Calculations on BaMgSe2 in P4/mmm with vdW-DF3-opt1 yield a unit-cell volume of 118.3 Å³ and a number of atoms in the cell of 4.